Computed values

According to r2SCAN+U, monoclinic GaTi3O6 [Pm] has an E_f of -2.93 eV/atom.
At the r2SCAN meta-GGA level, tetragonal FeIr4 [I4/m] shows a maximum local moment m_max of 3.20 Bohr magnetons, a spontaneous magnetization of 0.00 T, a magnitude of the spin polarization at the Fermi level of 0.00 % and a magnetic energy difference ΔE = E_other − E_FM (lowest-energy other order) of -9 meV per magnetic atom.
According to r2SCAN+rVV10, monoclinic AgInTeSe(010) surface [Cc] (Ag-terminated, with InTeSe beneath) has an out-of-plane displacement of outer silver atoms (positive away from the slab centre) of -0.83 angstrom.
According to r2SCAN meta-GGA, Na4GaAl2Si3O12Cl [Cc] has an E_f of -2.78 eV/atom.
At the r2SCAN meta-GGA level, La3PtSi3 [C2/m] shows a number of 3p electrons per silicon atom in filled states of 2.9 and an occupied Si 3p band center relative to the Fermi level of -2.64 eV.
According to r2SCAN meta-GGA, La3MgAl [Cmcm] has an average volume per atom of 31.2 Å³ per atom.
At the r2SCAN+rVV10 level, orthorhombic magnesium tetraboride (101) covered by cubic sodium fluoride (100) shows an interfacial work of separation of 0.762 J m⁻², a minimum atom–atom distance between film and substrate of 1.71 angstrom and an interface dipole (ID) of -2.80 eV.
According to r2SCAN with HSE06 band edges, the V_K defect in cubic K2AgSb3O9 [Pn-3] (remark: further charges may be stable) has a full width at half maximum of the emission band at 300 K for electron capture at charge 0 of 0.60 eV.